First-principles data

Crystal  Symmetry  Method  Remark  Result
La3ZnAlS7  P63  DFT-r2SCAN  signs depend on the cell's orientation  linear electro-optic coefficient r33 0.80 pm/V; linear electro-optic coefficient r13 -0.69 pm/V; linear electro-optic coefficient r51 0.33 pm/V; linear electro-optic coefficient r41 -0.16 pm/V
Ca4SbAsO  I4mm  DFT-r2SCAN  signs depend on the cell's orientation  linear electro-optic coefficient r13 1.55 pm/V; linear electro-optic coefficient r51 0.33 pm/V; linear electro-optic coefficient r33 -0.27 pm/V
tungsten oxytetrabromide (WOBr4)  I4  r2SCAN and r2SCAN+rVV10  signs depend on the cell's orientation  linear electro-optic coefficient r33 18.3 pm/V; linear electro-optic coefficient r13 3.09 pm/V; linear electro-optic coefficient r51 2.55 pm/V; linear electro-optic coefficient r41 0.51 pm/V
wurtz-stannite CdAg2SiS4  -  DFT-r2SCAN  signs depend on the cell's orientation  linear electro-optic coefficient r33 -3.25 pm/V; linear electro-optic coefficient r23 1.62 pm/V; linear electro-optic coefficient r51 1.49 pm/V; linear electro-optic coefficient r42 1.32 pm/V; linear electro-optic coefficient r13 1.23 pm/V